First-principles data

[HSE06] K4Sm3BiS8 [R-3m] (remark: 4f levels left out): theoretical bandgap = 3.13 eV
[HSE06] tetragonal Al₂MoO₆ [P4₂/mnm]: lattice thermal conductivity along the most conductive direction at 300 K from the Boltzmann transport equation with HSE06 = 10.40 W m-1 K-1